{"formula": "Si2 Zr3", "sg": "P4/mbm", "xc": "r2SCAN meta-GGA", "superconducting pairing gap [meV]": 0.077, "London length λL [nm]": 66, "coherence length in the superconducting state [nm]": 660, "phonon-enhanced Sommerfeld coefficient [mJ/(K² mol of formula units)]": 13, "total DOS at the Fermi level (both spins) [per eV per atom]": 0.78, "plasma frequency ωp [eV]": 3.5}
{"formula": "Al1 Ca2 Pd2", "sg": "C2/c", "xc": "r2SCAN meta-GGA", "compression modulus [GPa]": 67}
{"formula": "Fddd RuGa2(001) on Fm-3m GeTe(111)", "xc": "r2SCAN+rVV10", "ideal work of separation [J m⁻²]": 1.40, "shortest nearest-neighbor distance across the interface [Å]": 2.33, "interface dipole Δ [eV]": 0.114}
{"formula": "Ge1 La2 Zn3", "sg": "Pmm2", "xc": "r2SCAN meta-GGA", "total magnetic moment per atom [μB/atom]": 0.2}
{"formula": "PtTeSe4", "sg": "C2/m", "xc": "r2SCAN meta-GGA", "non-SOC r2SCAN band gap [eV]": 0.14}
{"formula": "Bi2 Br1 Cl1 O2", "sg": "P4mm", "case": "Pb-on-Bi substitution (site 2 of 2), on 1 of 8 sublattice sites", "xc": "AM05", "remark": "doubtful: it includes the strain energy of another functional's geometry", "substitution energy E_sub [eV]": 1.2}
{"formula": "Ba2Pt4AgZn3", "sg": "P-4m2", "xc": "r2SCAN meta-GGA", "plasma frequency [eV]": 3.62, "rms Fermi velocity ⟨v_F²⟩^(1/2) [×10⁵ m/s]": 7.06, "product of electrical resistivity ρ and carrier mean free path λ [×10⁻¹⁶ Ω m²]": 28.6, "ħω_p,min [eV]": 2.76, "maximum plasma energy ħω_p [eV]": 3.98, "resistivity–mean free path product along the best axis [×10⁻¹⁶ Ω m²]": 24.3}
{"formula": "Co1 Li2 O8 W2", "sg": "P-1", "xc": "r2SCAN+U", "effective mass of holes at 17° to the b-axis [m₀]": 3.6, "hole eff. mass (14° from [111]) [m₀]": 8.8, "effective hole mass along a direction 22° from the a axis [m₀]": 19}
{"formula": "In4 La1 Pt1", "sg": "Cmcm", "xc": "r2SCAN meta-GGA", "remark": "metallic, and in good metals electrons carry most of the heat", "B/G ratio": 2.30, "speed of sound (longitudinal) [km s⁻¹]": 3.65, "transverse wave speed cT [km s⁻¹]": 1.92, "average acoustic velocity [km s⁻¹]": 2.14, "θD [K]": 221, "minimum phonon thermal conductivity [W/m·K]": 0.50}
{"formula": "Ag2 Ge1 Hg1 Se1 Te3", "sg": "Cm", "case": "(010) surface plane", "xc": "the study of adsorption in HSE06 (starting from r2SCAN+rVV10's structures)", "HSE06 adsorption energy of O [eV]": 1.53, "HSE06 adsorption energy of S [eV]": 0.45, "difference in adsorption energies (O minus S) at the HSE06 level [eV]": 1.082}
{"formula": "Au4 Ba2 Ga3 Sn1", "sg": "P-4m2", "xc": "r2SCAN meta-GGA", "ratio of absorption cross-section to particle volume for a small sphere suspended in water at wavelengths of 400 to 700 nm [μm²/μm³]": 23, "ratio of absorption cross-section to particle volume for a small sphere suspended in water at wavelengths of 700 to 1350 nm [μm²/μm³]": 5.0}
{"formula": "ordered ZnSe0.2S0.8", "sg": "I-4", "case": "bands: hse06, direction: fastest, kelvin: 300, field: 100, length: 50", "xc": "ensemble Monte Carlo (on r2SCAN's valleys corrected by HSE06)", "electron peak velocity v_peak [10⁷ cm/s]": 1.86, "applied field needed to bring electrons to 90% of their highest drift velocity [kV/cm]": 46, "electric field at peak electron drift velocity [kV/cm]": 60, "relative decrease in electron velocity between the peak-velocity field and twice that field [%]": 35, "electron vd (100 kV/cm) [10⁷ cm/s]": 1.38, "average electron energy at 100 kV/cm [eV]": 0.858}
{"formula": "Zn(N3)2", "sg": "C2", "xc": "r2SCAN meta-GGA", "ion-clamped dielectric constant": 2.92, "ionic dielectric constant": 2.05, "optical index n": 1.71, "linear birefringence": 0.409, "below-bandgap Fresnel reflectance": 0.069, "clamped-ion polarisability [Å³ per formula unit]": 9.20}
{"formula": "Mo5 W2", "sg": "C2/m", "xc": "r2SCAN meta-GGA", "rigidity modulus [GPa]": 137, "modulus of elasticity [GPa]": 354, "lateral contraction ratio ν": 0.29, "mass per unit volume [g cm⁻³]": 12.8, "hydrostatic bulk modulus [GPa]": 286, "universal anisotropic index": 0.16}
{"formula": "Gd2 Ge5 Ru4", "sg": "Cmcm", "xc": "PBE+U", "calculated gap between occupied and unoccupied bands at the sampled k-points (may overestimate the band gap, reported as 0 below 0.1 eV) [eV]": 0.00}
{"formula": "In1 Sn1 Zr2", "sg": "P4/mmm", "xc": "r2SCAN meta-GGA", "mass per unit volume [g cm⁻³]": 7.817, "avg. NN distance rNN [Å]": 3.130, "lattice constant a [Å]": 3.177, "c [Å]": 8.757, "mean distance d_avg of the 12 nearest atoms from the Sn site [Å]": 3.141}
{"formula": "Ru2 Ta1 Ti1", "sg": "Fm-3m", "xc": "r2SCAN meta-GGA", "compression modulus [GPa]": 251}
{"formula": "Cl1 Co2 La2", "sg": "P-6m2", "xc": "r2SCAN meta-GGA", "resistivity × MFP, worst axis [×10⁻¹⁶ Ω m²]": 82.4, "spin polarization of the current [%]": -18}
{"formula": "KTaBr6", "sg": "F-43m", "xc": "r2SCAN+rVV10", "Bader volume averaged over K sites [Å3]": 23.3, "Bader volume averaged over Ta sites [Å3]": 12.0, "Bader volume averaged over Br sites [Å3]": 37.4}
{"formula": "B4 Ni5 Pr2", "sg": "C2/m", "xc": "r2SCAN meta-GGA", "elastic constant C44 [GPa]": 67.6, "elastic constant C55 [GPa]": 50.3, "elastic constant C66 [GPa]": 111, "elastic constant C15 [GPa]": 23.3, "elastic constant C25 [GPa]": -9.4, "elastic constant C35 [GPa]": 2.1}
{"formula": "O6 Pd1 Sr1 W1", "sg": "P312", "xc": "r2SCAN meta-GGA", "remark": "signs depend on the cell's orientation", "Pockels tensor component r22 [pm/V]": 0.92, "Pockels tensor component r41 [pm/V]": -0.33}
{"formula": "S1 Se1 W1", "sg": "P-6m2", "case": "F-on-S substitution, under the most favorable growth conditions for the defect", "xc": "r2SCAN+rVV10 with HSE06 band edges", "defect formation energy with EF halfway between the VBM and CBM [eV]": 1.90}
{"formula": "MnCmGeO5", "sg": "P-1", "xc": "r2SCAN+U", "atomic volume [Å³/atom]": 12}
{"formula": "CuGaAl4Se8", "sg": "P-4", "xc": "r2SCAN meta-GGA", "total magnetic moment per atom [μB/atom]": 0.0}